{"compound": "Ca2 O5 Pd3", "space_group": "P4_2/nmc, #137", "method": "DFT-r2SCAN", "minimum anti-site pair energy [eV]": 1.49}
{"compound": "Au1 O8 Ta3", "space_group": "P2_1/c, #14", "method": "DFT-r2SCAN", "minimum anti-site pair energy [eV]": 1.58}
{"compound": "Co4 Fe7 Ga1", "space_group": "P-1, #2", "method": "DFT-r2SCAN", "minimum anti-site pair energy [eV]": -0.06}
{"compound": "Ca1 Ge1 N1", "space_group": "P4/nmm, #129", "method": "DFT-r2SCAN", "minimum anti-site pair energy [eV]": 3.84}
{"compound": "As1 Ga1 Se1", "space_group": "Pbam, #55", "system": "elements: metals", "method": "r²SCAN+rVV10", "remark": "another defect is cheaper", "minimum anti-site pair energy [eV]": 2.87}